Simulation summary

revPBE run on NaPb in #123 finished: unit cell volume (Z = 1) = 61.55 Å³
PET-OMAD-S (machine-learned potential) run on In3GaTe3Se in #71 finished: unit cell volume = 430.5 Å³, number of atoms in the cell = 16, volume per atom = 26.91 Å³
rMS-RPBEl run on La4Sc in R-3m finished: unit cell volume (hexagonal axes, Z = 3) = 513.4 Å³
r2SCAN run on Co5Pd in #12 finished: unit cell volume = 139.6 Å³, number of formula units Z = 2
PBEsol run on Zr6TiV3Ag2 in #107 (remark: doubtful) finished: unit cell volume (Z = 2) = 446.3 Å³
PET-OMAD-S (machine-learned potential) run on TiCuAl2 in P4/mmm finished: cell volume V = 57.35 Å³, number of atoms in the cell = 4
r²SCAN+rVV10 run on ScSn3Bi5 in #129 finished: unit-cell volume = 531.9 Å³, number of atoms in the cell = 18
r²SCAN+rVV10 run on Sr2Ge in #225 finished: conventional cell volume (Z = 4) = 441.1 Å³, volume per atom = 36.76 Å³
PBEsol run on Zn7S2Se2Te3 in #160 finished: conventional cell volume (hexagonal axes) = 999.4 Å³, number of formula units Z = 3
B1WC run on Cd3HgS2Te2 in #156 finished: unit-cell volume (8 atoms) = 233.4 Å³, volume per atom = 29.18 Å³
GFN1-xTB (tight binding) run on NbWMo2Se8 in P-6m2 (remark: doubtful: it relaxed to a cell whose proportions differ from the given one's by over 8%) finished: unit cell volume (12 atoms) = 228.5 Å³
PBEsol run on BaCaTi2O6 in #123 finished: unit cell volume (10 atoms) = 120.1 Å³